Simulation summary

r2SCAN+rVV10 gives CdIn2GeAs4 [No. 82] a magnetic moment of 0.00 μB per formula unit.

MVS gives FeIr2Zn [No. 123] a net magnetic moment of 0.06 μB/formula unit.

DFT-r2SCAN gives Mn3Ga2Si4 [No. 63] a magnetic moment of 0.00 μB/formula unit.

DFT-r2SCAN predicts that CaMgAg2 [No. 123] has a total moment μ_tot of 0.00 μB per formula unit.

r2SCAN+U gives Sr2PuVO6 [No. 14] a magnetic moment per formula unit of 5.0 μB.

r2SCAN+rVV10 predicts that Mg(NO3)2 [No. 205] has a magnetic moment of 0.00 μB/formula unit.

DFT-PBE predicts that Mg5Be2B13 [R-3m] has a net moment per formula unit of 0.00 μB.

DFT-HSE06 predicts that SrAs2O6 [No. 162] has a magnetic moment of 0.00 μB/formula unit.